crystal & symmetry & theory & result \\
\hline
U$_{2}$SbTe & R$\bar{3}$m & r2SCAN+rVV10 & G 30 GPa; elastic modulus (E) 76 GPa \\
RbZnIBr2 & P21/m & r2SCAN+rVV10 & electron effective mass at 17° from the normal to the bc plane 0.36 m0; electron effective mass along a direction 17° from [001] 0.39 m0; m$_{e}$*[010] 0.47 m0 \\